Cu3Mg2Si in R-3m by r²SCAN => N(E) within ~0.2 eV of EF 0.228 states/eV per atom